Calculated properties

formula & symmetry & theory & result \\
\hline
WPt$_6$Ga & P4/mmm, No. 123 & r2SCAN & cell volume V (Z = 1) 121.4 Å³; volume per atom 15.18 Å³ \\
Cd$_2$SSe & Pm, No. 6 & Stillinger-Weber (force field) & unit cell volume 419.7 Å³; number of atoms in the cell 16 \\
In$_3$Al$_2$P$_3$Sb$_2$ & Cm, No. 8 & PBEsol & volume of the conventional unit cell (20 atoms) 535.9 Å³; volume per atom 26.80 Å³ \\
SrMgPd2Hg & I-4m2 & LDA & volume of the conventional unit cell 210.8 Å³; number of formula units Z 2 \\
Na2Te & Fm-3m & PBE & unit cell volume 392.4 Å³; number of atoms in the cell 12 \\
tetragonal TlS & I4/mcm, No. 140 & PBEsol & volume of the conventional unit cell (16 atoms) 404.7 Å³ \\
SnGeSiN4 & P21/m & PET-OMat-S (machine-learned potential) & volume of the unit cell (Z = 2) 186.5 Å³ \\
HgBe$_2$F$_6$ & C2/c, No. 15 & r2SCAN+rVV10 & volume of the conventional unit cell (Z = 4) 442.8 Å³ \\